Within r2SCAN, GaAlGeO5 (No. 58) is found to have a conventional cell volume of 377.0 Å³, a number of formula units Z of 4 and a volume per atom of 11.78 Å³.
Within LDA, YCo2Si2 (No. 139) is found to have a conventional cell volume of 139.0 Å³ and a number of atoms in the cell of 10.
HfGa7 (Fm-3m) was studied in PET-OMat-S (machine-learned potential), where its conventional cell volume (Z = 4) equals 578.5 Å³.
LaNi2B2C (lanthanum nickel borocarbide) (No. 139) was studied in r2SCAN-L, where its conventional cell volume (12 atoms) equals 140.4 Å³.
Within r2SCAN+rVV10, gamma-lead tetragermanate is found to have a conventional cell volume (Z = 2) of 353.0 Å³.
CsCr5Te4Se4 (No. 12) was studied in r2SCAN, where its conventional cell volume equals 716.8 Å³ and its number of atoms in the cell equals 28.
LaRhN (No. 131) was studied in r2SCAN, where its conventional cell volume (Z = 2) equals 107.9 Å³.
Within MACE-MPA-0 (machine-learned potential), ScBPAs (R3m) is found to have a conventional cell volume (hexagonal axes, 12 atoms) of 220.6 Å³ and a volume per atom of 18.38 Å³.
ordered Ge0.125Si0.875 (No. 8) was studied in GFN1-xTB (tight binding), where its conventional cell volume equals 356.3 Å³ and its number of atoms in the cell equals 16.
Within MACE-MPA-0 (machine-learned potential), Pb2HfZrO6 (No. 225) is found to have a conventional cell volume of 585.2 Å³ and a number of formula units Z of 4.
Within rVV10, PbAl2HfO6 (No. 121) is found to have a conventional cell volume of 213.8 Å³, a number of atoms in the cell of 20 and a volume per atom of 10.69 Å³.
MnTiSe3 (No. 11) was studied in r2SCAN+rVV10, where its conventional cell volume (Z = 2) equals 217.7 Å³.